DFT results

| compound | space group | case | experiment | functional | remark | E_form [eV/atom] |
|---|---|---|---|---|---|---|
| orthorhombic AgTe₂ | Pnnm, #58 | - | - | r2SCAN meta-GGA | - | -0.04 |
| CrCl3 | C2/m | - | formation enthalpy = -570.3 kJ/mol (monoclinic, 298 K) | r²SCAN+U+rVV10 | - | -1.43 |
| Pb(OH)4 | P21 | no spin | - | r²SCAN+rVV10 | - | -1.01 |
| tetragonal TiCoCuAl | P4mm, #99 | - | - | DFT (PBE) | - | -0.35 |
| tetragonal CoOs₃Ir₆ | P4/nmm, #129 | - | - | r2SCAN meta-GGA | - | 0.04 |
| hexagonal Nb₃CN₂ | P6̄m2, #187 | - | - | r²SCAN+D3(BJ) | doubtful: it includes the strain energy of another functional's geometry | -1.04 |
| hexagonal La₂Cu₃Si | P6/mmm, #191 | - | - | r2SCAN meta-GGA | - | -0.38 |
| rhombohedral Sc₃Ti₂C₅ | R3̄m, #166 | no spin | - | r2SCAN meta-GGA | - | -0.72 |
| Sn₂GeSb₆Te₁₂ | - | 2D sheet | - | PET-OMat-S (machine-learned potential) | - | -0.16 |
| orthorhombic Ir₂Te₂BrCl | Pmm2, #25 | - | - | r²SCAN+rVV10 | - | -0.38 |
| ScAlN2 | R3m | - | - | DFT (PBEsol) | - | -1.50 |
| rhombohedral BeCN₂ | R3̄m, #166 | - | - | r²SCAN+rVV10 | - | -0.32 |